With PET-MAD-S 1.6 (machine-learned potential), we obtain for Be3Hg2ZnTe6 (P3m1) a unit-cell volume (12 atoms) of 332.7 Å³.
Calculations on MnPdP (P4/nmm) with DFT-PBEsol yield a unit-cell volume of 76.91 Å³ and a number of formula units Z of 2.
With DFT (r2SCAN), we obtain for In2Ga3As2Sb3 (Imm2) a unit-cell volume (20 atoms) of 574.2 Å³ and a volume per atom of 28.71 Å³.
Calculations on Li2AcUF8 (I-4) with r2SCAN+U yield a unit-cell volume (Z = 2) of 340.3 Å³ and a volume per atom of 14.18 Å³.
Calculations on BaSCl (C2/m) with DFT (r2SCAN) yield a unit-cell volume of 356.2 Å³ and a number of atoms in the cell of 12.
Calculations on Pm6CuS5 (C2/m) with DFT (r2SCAN) yield a unit-cell volume of 563.3 Å³ and a number of atoms in the cell of 24.
With r2SCAN+rVV10, we obtain for VMoSi2 (Pmm2) a unit-cell volume (Z = 1) of 55.10 Å³ and a volume per atom of 13.78 Å³.
With DFT-PBEsol, we obtain for Y3Co3Sn (Cmcm) a unit-cell volume of 536.5 Å³ and a number of atoms in the cell of 28.
With r2SCANh, we obtain for Th2N2S (P-3m1) a unit-cell volume of 96.90 Å³ and a number of formula units Z of 1.
With DFT-PBEsol, we obtain for YZrGe (P4/nmm) a unit-cell volume of 134.2 Å³, a number of formula units Z of 2 and a volume per atom of 22.37 Å³.
Calculations on BaHfS3 (barium hafnium sulfide) (Cmcm) with PET-OMAD-S (machine-learned potential) yield a unit-cell volume (20 atoms) of 509.9 Å³.
With DFT (r2SCAN), we obtain for LiTlPaS4 (P21/m) a unit-cell volume of 321.2 Å³ and a number of formula units Z of 2.
Calculations on Li2ZnSiGeO6 (P2) with MACE-MPA-0 (machine-learned potential) yield a unit-cell volume (Z = 1) of 151.0 Å³.
Calculations on ZrN (zirconium(III) nitride) (P63/mmc) with DFT-PBEsol yield a unit-cell volume of 47.54 Å³ and a number of formula units Z of 2.
Calculations on Sn2ZrTiO6 (Pmm2) with DFT (LDA) yield a unit-cell volume of 130.8 Å³, a number of formula units Z of 1 and a volume per atom of 13.08 Å³.
With hybrid DFT (HSE06), we obtain for Cs2Mg3S4 (C222) a unit-cell volume (Z = 2) of 510.1 Å³.
With r2SCAN-L, we obtain for tetragonal triuranium silicide a unit-cell volume (Z = 4) of 311.0 Å³.
With DFT (r2SCAN), we obtain for Ba2VO4 (I4/mmm) a unit-cell volume of 212.3 Å³ and a number of formula units Z of 2.
With DFT (r2SCAN), we obtain for Li2PtCl6 (Fm-3m) a unit-cell volume (Z = 4) of 855.6 Å³.
With PET-OMat-S (machine-learned potential), we obtain for Nb2PtNi (P4/mmm) a unit-cell volume of 61.97 Å³ and a number of atoms in the cell of 4.
With DFT (LDA), we obtain for Cr3Si-type Mo3Al a unit-cell volume of 117.9 Å³ and a number of atoms in the cell of 8.
Calculations on LaCo2Ge2 (I4/mmm) with PET-OMAD-S (machine-learned potential) yield a unit-cell volume (10 atoms) of 165.1 Å³.
Calculations on Ni4In5 (I4/mmm) with MACE-MPA-0 (machine-learned potential) yield a unit-cell volume (Z = 2) of 312.1 Å³.
With DFT (r2SCAN), we obtain for RhPd3Cu2 (P4/mmm) a unit-cell volume of 82.02 Å³ and a number of atoms in the cell of 6.